DFT results

* Cu₂CdSiTe₂S₂ in C2, No. 5: r²SCAN+rVV10 ΔEf -0.4 eV per atom
* Tl₂MnF₆ in P-3m1, No. 164: r2SCAN ΔEf -2.5 eV per atom